Crystal & Space group & Functional & Result \\
\hline
CN₄Ru₂W₃ & P3m1, no. 156 & PET-OMat-S (machine-learned potential) & conventional cell volume 106.1 Å³; number of formula units Z 1 \\
CdGa4As4S & R3m & DFT-r2SCAN & conventional cell volume (hexagonal axes) 696.3 Å³; number of atoms in the cell 30 \\
Li2ScTlS2Se2 & P1 & r²SCANh & conventional cell volume (8 atoms) 199.3 Å³ \\
AsNV₃ & Cmcm, no. 63 & DFT-PBEsol & conventional cell volume (Z = 4) 231.4 Å³ \\